Computed values

Task: estimate the DFT-r2SCAN result for BaNi2S3 [Cmcm].
Answer: effective hole mass parallel to a 0.90 m₀, m_h* along b 1.0 m₀ and c-axis hole mass m_h,c 4.4 m₀

Q: What does MACE-MPA-0 (machine-learned potential) give for ScPtNiZn [I-4m2]?
A: The lowest optical-branch frequency at the BZ center (negative for an imaginary mode) is 119.3 cm-1.

Q: What does DFT-r2SCAN give for neutral V_Te in sodalite-type Ca4Al6O12Te (tellurium chemical potential at its upper limit)?
A: The formation energy before relaxation is 4.51 eV and the ΔM_tot is 0.0 μ_B.

Q: What does r2SCAN+U give for Mg2Mn3O8 [R-3m]?
A: The effective mass of conduction electrons within the a–b plane is 1.0 m₀ and the effective mass of electrons along the crystallographic c axis is 1.4 m₀.

Task: estimate the DFT-r2SCAN result for FeNi3Ge [C2/c].
Answer: per-atom electron population of the occupied Fe(3d) states 6.6, normalized first moment of the occupied Fe 3d projected density of states about E_F -3.62 eV, per-atom electron population of the occupied Ni(3d) states 8.9, normalized first moment of the occupied Ni 3d projected density of states about E_F -2.30 eV, per-atom electron population of the occupied Ge(4s) states 1.5 and normalized first moment of the occupied Ge 4s projected density of states about E_F -10.23 eV

Q: What does DFT-HSE06 give for Rb3Mn2PdCl9 [P-3m1]?
A: The calculated smallest direct gap is 2.26 eV.

Task: estimate the DFT-r2SCAN result for Li4PoO4 [Cmcm].
Answer: E_above_hull 23 meV per atom, cohesive energy (E_coh) 3.94 eV per atom, calculated density 4.95 g/cm3 and spin-orbit-corrected formation energy per atom -1.666 eV per atom

Q: What does r2SCAN+rVV10 give for Eu2AtBr3 [P63mc]?
A: The saturation magnetic polarisation J_s is 0.72 T.

Task: estimate the DFT-HSE06 result for Pt5Se6Te4 [P-3m1].
Answer: near-Fermi-level density of states (DOS, window half-width ≈ 0.4 eV) 0.271 states/eV per atom

Task: estimate the r2SCAN+rVV10 result for SrIrGe [P4/nmm].
Answer: shear modulus G 33.2 GPa, Young's modulus 77.0 GPa, Poisson ratio 0.16, calculated density 8.15 g/cm3, bulk modulus of elasticity 18.6 GPa and universal anisotropy index (5G_V/G_R + K_V/K_R − 6) 6.5

Task: estimate the DFT-r2SCAN result for RbAu5 [P6/mmm].
Answer: shear modulus G 27.3 GPa, Young's modulus 74.1 GPa, Poisson ratio 0.36, calculated density 13.5 g/cm3, bulk modulus of elasticity 79.2 GPa and universal anisotropy index (5G_V/G_R + K_V/K_R − 6) 0.57

Task: estimate the r2SCANh result for La15MoO16Se4S8 [Pmm2].
Answer: volume per atom 20.5 Å^3/atom

Q: What does DFT-r2SCAN give for Li2PdH5 [Cmcm]?
A: The per-atom electron population of the occupied Pd(4d) states is 9.1, the normalized first moment of the occupied Pd 4d projected density of states about E_F is -5.12 eV, the per-atom electron population of the occupied H(1s) states is 1.3 and the normalized first moment of the occupied H 1s projected density of states about E_F is -5.35 eV.

Q: What does DFT-r2SCAN give for Mn2ZnAl [P4/mmm]?
A: The g(E_F) is 0.52 per eV per atom.

Q: What does DFT-PBEsol give for VRhSb [F-43m] (pressurized to 7.5 GPa)?
A: The lowest optical-branch frequency at the BZ center (negative for an imaginary mode) is 219.0 cm-1.

Q: What does DFT-r2SCAN give for Mg2RhIn3 [Pmma]?
A: The per-atom electron population of the occupied Rh(4d) states is 8.6, the normalized first moment of the occupied Rh 4d projected density of states about E_F is -2.38 eV, the per-atom electron population of the occupied In(5s) states is 1.3, the normalized first moment of the occupied In 5s projected density of states about E_F is -5.70 eV, the per-atom electron population of the occupied In(5p) states is 2.5 and the normalized first moment of the occupied In 5p projected density of states about E_F is -2.91 eV.